First-principles data

DFT (r2SCAN) predicts that Al1 Ge2 O6 Ta1 [R-3m, no. 166] has a cell volume (hexagonal axes) of 357.2 Å³ and a number of formula units Z of 3.
PET-MAD-S 1.6 (machine-learned potential) predicts that CuAl [R-3m] has a cell volume (hexagonal axes) of 80.22 Å³ and a number of formula units Z of 3.
r2SCAN+U gives Ge1 Mn3 Na3 O8 [C2/m, no. 12] a cell volume of 337.8 Å³ and a number of formula units Z of 2.
DFT (PBE) gives As1 Cl6 Cs2 Cu1 [Fm-3m, no. 225] a cell volume (Z = 4) of 1082 Å³ and a volume per atom of 27.05 Å³.
SevenNet-0 (machine-learned potential) predicts that Pu1 S1 [Pm-3m, no. 221] has a cell volume (2 atoms) of 42.61 Å³.
DFT (r2SCAN) gives ZnAg2SnS4 [I222] a cell volume (16 atoms) of 361.2 Å³.
DFT (PBEsol) gives Al2 C1 N1 O1 Y1 [R-3m, no. 166] a cell volume (hexagonal axes) of 436.9 Å³, a number of formula units Z of 6 and a volume per atom of 12.14 Å³.
rev-vdW-DF2 predicts that Au2 Ba1 Pb1 Te4 [I222, no. 23] has a cell volume of 560.7 Å³ and a number of atoms in the cell of 16.